First-principles data

crystal  method  result
cubic C(100) on top of tetragonal BaSrTi2O6(110) [perovskite (100)]  r2SCAN+rVV10  shortest distance across 1.41 Å
trigonal ZrTe2(0001) on top of cubic BaSe(100)  r2SCAN+rVV10  shortest distance across 3.71 Å; interface dipole 0.637 eV
C15 ScNi2(110) on top of tetragonal Zn3P2(100)  r2SCAN+rVV10  shortest distance across 2.20 Å; interface dipole -0.62 eV
tetragonal YSi2(103) on top of trigonal CaMg2Sb2(0001)  r2SCAN+rVV10  shortest distance across 2.62 Å; interface dipole 0.773 eV
P63/mmc La(0001) on Fm-3m ZrO2(111)  r2SCAN+rVV10  shortest distance across 2.75 Å; interface dipole -0.08 eV
fcc Ag(111) on top of tetragonal Ba3SiO5(112)  r2SCAN+rVV10  shortest distance across 2.38 Å; interface dipole 1.98 eV
hexagonal NbN(10-10) on top of rock-salt MgO(100)  r2SCAN+rVV10  shortest distance across 2.07 Å; interface dipole 1.76 eV
Fddd TiGe2(111) on Cc Cu2SiS3(010)  r2SCAN+rVV10  shortest distance across 2.37 Å; interface dipole -0.76 eV
chalcopyrite MgGeP2(001) on top of cubic Ge(100)  r2SCAN+rVV10  shortest distance across 2.37 Å
C15 PrMg2(110) on top of monoclinic Cu2SiS3(010)  r2SCAN+rVV10  shortest distance across 2.51 Å; interface dipole -1.53 eV
fcc Rh(111) on top of orthorhombic AlO2H(100)  r2SCAN+rVV10  shortest distance across 2.35 Å; interface dipole 1.49 eV
cubic LaS(100) on top of cubic Tm2O3(110)  r2SCAN+rVV10  shortest distance across 2.46 Å; interface dipole 0.64 eV
R-3m KDyS2(10-14) on P3221 SiO2(10-10)  r2SCAN+rVV10  shortest distance across 2.06 Å
cubic ZnGa2O4(100) on top of orthorhombic FeSe2(101)  r2SCAN+rVV10  shortest distance across 1.96 Å; interface dipole 0.47 eV
C2/m Ni3Sn4(100) on I4/mmm CaO2(001)  r2SCAN+rVV10  shortest distance across 1.82 Å; interface dipole -0.10 eV
fcc Cu(100) on top of tetragonal Sr2ZnN2(001)  r2SCAN+rVV10  shortest distance across 1.96 Å; interface dipole 3.41 eV